DFT results

Hf-Ni-Cu compound Hf2NiCu3 (P4mm) / r2SCAN meta-GGA / bulk modulus 156 GPa
K2P (R-3m) / r²SCAN+rVV10 / volume 30.4 Å³ per atom
CaTaIr (P4/nmm), (101) surface, 3.7 Å film / GGA-PBEsol / density of states within about 0.2 eV of the Fermi level 1.361 states/eV per atom
trigonal Y2O2S, Y self-interstitial (Y_i), Δμ at the growth limit of lowest defect ΔHf / r²SCAN with HSE06 band edges / formation energy with Fermi level in mid gap 3.09 eV
Hf-Zr-Cu compound HfZr2Cu (P4/mmm) / PET-OMat-S (machine-learned potential) (remark: without LO-TO splitting) / top optical phonon 176 cm⁻¹
2H-TaS2 (P63/mmc) / DFT-LDA / density of states within about 0.2 eV of the Fermi level 0.784 states/eV per atom / energy relative to the P42/mnm structure -185.0 meV/atom
MnInF5 (manganese indium fluoride) (Immm) / r²SCAN+U / nearest neighbours (Mn–F) 1.97 Å / nearest neighbours (In–F) 2.02 Å
gamma-MgH2 (Pbcn), starting space group Pbcn / GGA-PBEsol (remark: doubtful) / mean linear thermal expansion coefficient at 300 K 5.809 10⁻⁶/K / mean Grüneisen parameter at 300 K 0.424